With r²SCAN, we obtain for MgZnSnF6 (P312) a formation energy of -2.89 eV/atom.